DFT results

Calculations on FeAl2SiN4 (Pmn21) with r2SCAN meta-GGA yield a mass density of 3.86 g/cc, a signed distance to the hull of all other phases (positive above) of 57 meV atom⁻¹ and an atomisation energy per atom of 5.62 eV atom⁻¹. With r²SCAN+D3(BJ), we obtain for PbS2 (P63mc) a mass density of 6.197 g/cc, a mean nearest-neighbour (NN) spacing of 2.683 Å, a cell parameter a of 3.821 Å, a c lattice constant of 11.50 Å and a ⟨d_NN⟩ (Pb site, 6-fold coordination) of 2.684 Å.